With r2SCAN+rVV10, we obtain for barium calcium uranium sulfide (Ba$_{3}$CaU$_{2}$S$_{9}$) (P$\bar{3}$m1, #164) a calculated lowest direct bandgap of 1.31 eV and a calculated E$_{gap}$ with SO coupling of 1.09 eV.
With hybrid DFT (HSE06), we obtain for LiCdPS4 (I-4) a calculated lowest direct bandgap of 4.33 eV and a calculated E$_{gap}$ with SO coupling of 3.98 eV.